Calculated properties

Sc2InN2 (R3m) by r2SCAN => cell volume per atom 15.3 Å³ per atom
t-ZrO2(100) on tetragonal SnO(001) by r²SCAN+rVV10 => work of separation per unit area 0.433 J/m², minimum interfacial distance 3.24 angstrom, dipole-induced potential shift at the interface 0.0669 eV
Ce2Pt4ZnPb3 (P-4m2) by PET-OMat-S (machine-learned potential) (remark: without LO-TO splitting) => highest optical phonon frequency at Γ 164 cm-1
ordered BaI1.5Br0.5 (C2/m) by r²SCAN+rVV10 => average on-site force constant of Ba 59 N/m, average on-site force constant of I 36 N/m, average on-site force constant of Br 43 N/m
HfVOsAl (F-43m) by r2SCAN => maximum magnetic moment on an individual atom 2.08 Bohr magnetons, magnetization 0.40 T, Fermi-level spin polarization magnitude 50 %, energetic preference for ferromagnetism over the lowest-lying alternative ordering 61 meV per magnetic atom
orthorhombic CaTiO3 (Pnma), interstitial Ti by r²SCAN with HSE06 band edges (remark: further charges may be stable; By its imaginary polar vibration the perfect crystal would distort at 0 K, and these numbers are for the undistorted form) => full width at half maximum of the emission band at 300 K for hole capture at charge +3 0.67 eV
CeRuH6 (R-3m) by r2SCAN => E above hull 88 meV/atom, cohesive energy 3.38 eV atom⁻¹, volumetric mass density 6.28 g/cm3
HfPt2Zn (Pmmn) by r2SCAN => average Bader volume of Hf 12.0 Å^3, average Bader volume of Pt 20.1 Å^3, average Bader volume of Zn 11.7 Å^3